Calculated properties

[r²SCAN] calcium rhodium germanide CaRhGe2 (No. 71): real part of the dielectric constant at a wavelength of 633 nm = -3.2, imaginary part of the dielectric function at 633 nm = 14
[r²SCAN] ruthenium silicide Ru2Si (No. 8): real part of the dielectric constant at a wavelength of 633 nm = 0.58, imaginary part of the dielectric function at 633 nm = 27
[r²SCAN] Heusler AlTaCo2: real part of the dielectric constant at a wavelength of 633 nm = 22
[r²SCAN] YRu2B2 (I4/mmm): real part of the dielectric constant at a wavelength of 633 nm = 6.7, imaginary part of the dielectric function at 633 nm = 11
[r²SCAN] zirconium titanium cobalt arsenide Zr3Ti3CoAs2 (No. 189): real part of the dielectric constant at a wavelength of 633 nm = 0.44, imaginary part of the dielectric function at 633 nm = 17
[r²SCAN] intermetallic Ag2Au2In (No. 15): real part of the dielectric constant at a wavelength of 633 nm = -19, imaginary part of the dielectric function at 633 nm = 8.5
[r²SCAN] intermetallic Hf2ZrIr (No. 63): real part of the dielectric constant at a wavelength of 633 nm = -0.59, imaginary part of the dielectric function at 633 nm = 20
[r²SCAN] intermetallic ScIrPtGa (No. 47): real part of the dielectric constant at a wavelength of 633 nm = 4.5, imaginary part of the dielectric function at 633 nm = 14
[r²SCAN] Mg16TaAl12 (I-43m): real part of the dielectric constant at a wavelength of 633 nm = -29, imaginary part of the dielectric function at 633 nm = 35
[r²SCAN] intermetallic V5Ru6Rh (No. 71): real part of the dielectric constant at a wavelength of 633 nm = 9.1, imaginary part of the dielectric function at 633 nm = 51
[r²SCAN] Pd2PtAg2Au2 (C2/m): real part of the dielectric constant at a wavelength of 633 nm = -10, imaginary part of the dielectric function at 633 nm = 18
[r²SCAN] intermetallic La2CuAg2 (No. 38): real part of the dielectric constant at a wavelength of 633 nm = -8.8, imaginary part of the dielectric function at 633 nm = 9.4
[r²SCAN] barium magnesium silver arsenide Ba2MgAg3As4 (No. 115): real part of the dielectric constant at a wavelength of 633 nm = 10, imaginary part of the dielectric function at 633 nm = 6.1
[r²SCAN] TaV3Ga2C2 (P3m1): real part of the dielectric constant at a wavelength of 633 nm = 7.1, imaginary part of the dielectric function at 633 nm = 19
[r²SCAN] intermetallic W2Cr3Fe (No. 166): real part of the dielectric constant at a wavelength of 633 nm = 3.6, imaginary part of the dielectric function at 633 nm = 38
[r²SCAN] intermetallic Pt2AuAl (No. 123): real part of the dielectric constant at a wavelength of 633 nm = -9.3, imaginary part of the dielectric function at 633 nm = 39
[r²SCAN] calcium palladium zinc arsenide Ca2Pd3ZnAs4 (No. 115): real part of the dielectric constant at a wavelength of 633 nm = -1.5, imaginary part of the dielectric function at 633 nm = 7.3
[r²SCAN] intermetallic Mg5Pt6In (No. 71): real part of the dielectric constant at a wavelength of 633 nm = -6.8, imaginary part of the dielectric function at 633 nm = 16
[r²SCAN] intermetallic Hf2Ni2Sn (No. 136): real part of the dielectric constant at a wavelength of 633 nm = 4.9, imaginary part of the dielectric function at 633 nm = 26
[r²SCAN] tantalum gallium germanide Ta5Ga2Ge (No. 140): real part of the dielectric constant at a wavelength of 633 nm = 3.3, imaginary part of the dielectric function at 633 nm = 19
[r²SCAN] intermetallic Pt9CuAl2 (No. 123): real part of the dielectric constant at a wavelength of 633 nm = 0.53, imaginary part of the dielectric function at 633 nm = 35
[r²SCAN] intermetallic HfZrMoNi (No. 216): real part of the dielectric constant at a wavelength of 633 nm = -4.7, imaginary part of the dielectric function at 633 nm = 20
[r²SCAN] palladium gallium antimonide Pd8GaSb2 (No. 71): real part of the dielectric constant at a wavelength of 633 nm = -6.8, imaginary part of the dielectric function at 633 nm = 19
[r²SCAN] InZr3CN (No. 164): real part of the dielectric constant at a wavelength of 633 nm = 2.0, imaginary part of the dielectric function at 633 nm = 21
[r²SCAN+rVV10] SrPdSb (P-6m2): real part of the dielectric constant at a wavelength of 633 nm = 5.2, imaginary part of the dielectric function at 633 nm = 7.4
[r²SCAN] intermetallic TiNbAu4 (No. 123): real part of the dielectric constant at a wavelength of 633 nm = -2.5, imaginary part of the dielectric function at 633 nm = 13
[r²SCAN] intermetallic YMgIr (No. 62): real part of the dielectric constant at a wavelength of 633 nm = -1.6, imaginary part of the dielectric function at 633 nm = 22
[r²SCAN] yttrium iridium gallium germanide Y2Ir4GaGe3 (No. 115): real part of the dielectric constant at a wavelength of 633 nm = -0.46, imaginary part of the dielectric function at 633 nm = 16
[r²SCAN] intermetallic CaLaAuGa (No. 216): real part of the dielectric constant at a wavelength of 633 nm = -5.9, imaginary part of the dielectric function at 633 nm = 22
[r²SCAN] palladium platinum germanide PdPt3Ge4 (No. 6): real part of the dielectric constant at a wavelength of 633 nm = 6.4, imaginary part of the dielectric function at 633 nm = 21
[r²SCAN] intermetallic Mg2Pt3Zn (No. 164): real part of the dielectric constant at a wavelength of 633 nm = -9.8, imaginary part of the dielectric function at 633 nm = 14
[r²SCAN] La3Al2Si2 (C2/m): real part of the dielectric constant at a wavelength of 633 nm = 4.5, imaginary part of the dielectric function at 633 nm = 19